[r²SCAN] monoclinic ZnWO₄: zinc electric field gradient (Vzz) = 1.88 ×10²¹ V/m², electric field gradient asymmetry η at the zinc nucleus = 0.13, Zn quadrupolar coupling magnitude = 5.56 MHz, highest Zn NQR frequency = 1.66 MHz, tungsten electric field gradient (Vzz) = 20.1 ×10²¹ V/m², electric field gradient asymmetry η at the tungsten nucleus = 0.53
[r2SCAN+rVV10] Ag1 Cs1 Cu2 I4 (I222): copper electric field gradient (Vzz) = -6.89 ×10²¹ V/m², electric field gradient asymmetry η at the copper nucleus = 0.05, Cu quadrupolar coupling magnitude = 36.7 MHz, highest Cu NQR frequency = 18.3 MHz, iodine electric field gradient (Vzz) = -23.5 ×10²¹ V/m², electric field gradient asymmetry η at the iodine nucleus = 0.95
[r2SCAN+rVV10] I4 Li1 O12 Tl1 (P1̄): lithium electric field gradient (Vzz) = -0.06 ×10²¹ V/m², electric field gradient asymmetry η at the lithium nucleus = 0.76, Li quadrupolar coupling magnitude = 0.058 MHz, highest Li NQR frequency = 0.031 MHz, thallium electric field gradient (Vzz) = -12.7 ×10²¹ V/m², electric field gradient asymmetry η at the thallium nucleus = 0.91
[r2SCAN+rVV10] Ga2 Ra1 Te4 (I422): radium electric field gradient (Vzz) = 7.04 ×10²¹ V/m², electric field gradient asymmetry η at the radium nucleus = 0.00, gallium electric field gradient (Vzz) = 0.79 ×10²¹ V/m², electric field gradient asymmetry η at the gallium nucleus = 0.41, Ga quadrupolar coupling magnitude = 3.28 MHz, highest Ga NQR frequency = 1.68 MHz
[r²SCAN] ScMgCu2Ga2 (P-3m1): scandium electric field gradient (Vzz) = -0.23 ×10²¹ V/m², electric field gradient asymmetry η at the scandium nucleus = 0.00, Sc quadrupolar coupling magnitude = 1.22 MHz, highest Sc NQR frequency = 0.262 MHz, magnesium electric field gradient (Vzz) = -0.95 ×10²¹ V/m², electric field gradient asymmetry η at the magnesium nucleus = 0.00
[r²SCAN] Mo1 Ni9 Zn2 (P4/mmm): molybdenum electric field gradient (Vzz) = 2.37 ×10²¹ V/m², electric field gradient asymmetry η at the molybdenum nucleus = 0.00, Mo quadrupolar coupling magnitude = 1.26 MHz, highest Mo NQR frequency = 0.378 MHz, zinc electric field gradient (Vzz) = 0.32 ×10²¹ V/m², electric field gradient asymmetry η at the zinc nucleus = 0.00
[r²SCAN] Zr2Mo2C3 (C2/m): zirconium electric field gradient (Vzz) = 3.68 ×10²¹ V/m², electric field gradient asymmetry η at the zirconium nucleus = 0.46, Zr quadrupolar coupling magnitude = 15.7 MHz, highest Zr NQR frequency = 4.52 MHz, molybdenum electric field gradient (Vzz) = -13.7 ×10²¹ V/m², electric field gradient asymmetry η at the molybdenum nucleus = 0.10
[r²SCAN] H6 K2 O10 Se1 Te1 (C2/c): selenium electric field gradient (Vzz) = -0.88 ×10²¹ V/m², electric field gradient asymmetry η at the selenium nucleus = 0.72
[r²SCAN] Ac2 Ce1 O6 Rb2 (C2/m): rubidium electric field gradient (Vzz) = -7.27 ×10²¹ V/m², electric field gradient asymmetry η at the rubidium nucleus = 0.17, Rb quadrupolar coupling magnitude = 23.5 MHz, highest Rb NQR frequency = 11.8 MHz, cerium electric field gradient (Vzz) = 23.3 ×10²¹ V/m², electric field gradient asymmetry η at the cerium nucleus = 0.13
[r²SCAN] Ba2 Ni1 Pd1 Zn6 (Fm3̄m): barium electric field gradient (Vzz) = 0.00 ×10²¹ V/m², nickel electric field gradient (Vzz) = 0.00 ×10²¹ V/m², palladium electric field gradient (Vzz) = 0.00 ×10²¹ V/m², zinc electric field gradient (Vzz) = -12.3 ×10²¹ V/m², electric field gradient asymmetry η at the zinc nucleus = 0.00, Zn quadrupolar coupling magnitude = 36.2 MHz
[r²SCAN] Ca3 Pd4 Sn2 (C2/m): tin electric field gradient (Vzz) = 13.9 ×10²¹ V/m², electric field gradient asymmetry η at the tin nucleus = 0.20
[r2SCAN+rVV10] Ce3 K3 S8 U1 (R3̄m): potassium electric field gradient (Vzz) = -1.36 ×10²¹ V/m², electric field gradient asymmetry η at the potassium nucleus = 0.03, K quadrupolar coupling magnitude = 1.99 MHz, highest K NQR frequency = 0.994 MHz